Simulation summary

orthorhombic RbCu2TaS4 (space group #40) by r2SCAN -> spin-orbit-corrected cohesive energy E_coh 4.50 eV per atom
monoclinic tantalum pentoxide (space group #12) by r2SCAN -> spin-orbit-corrected cohesive energy E_coh 7.11 eV per atom; vs measured: Ta2O5 (rhombic): cohesive energy = 7.1745 eV per atom (0 K)
CuPtPS2 (space group Cmc21) by r2SCAN -> spin-orbit-corrected cohesive energy E_coh 4.20 eV per atom
TiCoIrSi (space group F-43m) by r2SCAN -> spin-orbit-corrected cohesive energy E_coh 5.87 eV per atom